Calculations on monoclinic Ca1 Cl1 O1 (No. 12) with r2SCAN+D3(BJ) yield a cell volume V of 230.9 Å³, a number of formula units Z of 4 and a volume per atom of 19.24 Å³.

Calculations on rhombohedral Ge1 Sc2 Te4 (No. 166) with rVV10 yield a cell volume (hexagonal axes) of 632.4 Å³ and a number of atoms in the cell of 21.

Calculations on orthorhombic Cm3Pd2Ga5Al4 (No. 71) with r2SCAN yield a unit cell volume of 524.4 Å³, a number of atoms in the cell of 28 and a volume per atom of 18.73 Å³.

With r2SCAN, we obtain for monoclinic C3 Ta2 Ti1 V1 (No. 8) a cell volume (14 atoms) of 163.5 Å³.